DFT results

vdW-DF-cx gives CuSO4·5H2O (P-1) a spin moment of Cu of 0.69 μB.